formula	symmetry	theory	result
GaPd3Sn2	Cmcm, no. 63	DFT-r2SCAN	interband ε_2 at 3 eV 9.8; interband ε_2 at 5 eV 6.9
Au5Cu2Pd2	P-1, no. 2	DFT-r2SCAN	interband ε_2 at 0.5 eV 59; interband ε_2 at 0.75 eV 26; interband ε_2 at 1 eV 13; interband ε_2 at 1.25 eV 15; interband ε_2 at 1.5 eV 15; interband ε_2 at 2 eV 13
Ag5Te3	I4/mcm	r²SCAN+rVV10	interband ε_2 at 3 eV 16; interband ε_2 at 5 eV 6.2
YIr2Al9	I41/amd	DFT-r2SCAN	interband ε_2 at 0.5 eV 92; interband ε_2 at 0.75 eV 60; interband ε_2 at 1 eV 39; interband ε_2 at 1.25 eV 31; interband ε_2 at 1.5 eV 28; interband ε_2 at 2 eV 29
TiPtCu	Cmcm	DFT-r2SCAN	interband ε_2 at 0.5 eV 34; interband ε_2 at 0.75 eV 27; interband ε_2 at 1 eV 17; interband ε_2 at 1.25 eV 16; interband ε_2 at 1.5 eV 23; interband ε_2 at 2 eV 23
Ca3Pd2Sb3	Cmcm, no. 63	DFT-r2SCAN	interband ε_2 at 0.5 eV 11; interband ε_2 at 0.75 eV 12; interband ε_2 at 1 eV 14; interband ε_2 at 1.25 eV 9.0; interband ε_2 at 1.5 eV 11; interband ε_2 at 2 eV 14
AsBiHg	Cmcm, no. 63	r²SCAN+rVV10	interband ε_2 at 3 eV 8.5; interband ε_2 at 5 eV 2.5
Ba2Ge3PdZn4	P-4m2, no. 115	DFT-r2SCAN	interband ε_2 at 3 eV 17; interband ε_2 at 5 eV 7.1
Ca3Rh4Sn4	I-43m, no. 217	DFT-r2SCAN	interband ε_2 at 0.5 eV 70; interband ε_2 at 0.75 eV 49; interband ε_2 at 1 eV 30; interband ε_2 at 1.25 eV 16; interband ε_2 at 1.5 eV 14; interband ε_2 at 2 eV 13
β-brass (CuZn)	-	DFT-r2SCAN	interband ε_2 at 0.5 eV 0.12; interband ε_2 at 0.75 eV 0.05; interband ε_2 at 1 eV 0.03; interband ε_2 at 1.25 eV 0.02; interband ε_2 at 1.5 eV 0.02; interband ε_2 at 2 eV 0.02
Ag2Ca3Ge3	Cmcm, no. 63	DFT-r2SCAN	interband ε_2 at 3 eV 12; interband ε_2 at 5 eV 6.0
AlS8Ta4	F-43m, no. 216	DFT-r2SCAN	interband ε_2 at 0.5 eV 4.3; interband ε_2 at 0.75 eV 1.0; interband ε_2 at 1 eV 4.3; interband ε_2 at 1.25 eV 6.9; interband ε_2 at 1.5 eV 1.5; interband ε_2 at 2 eV 3.7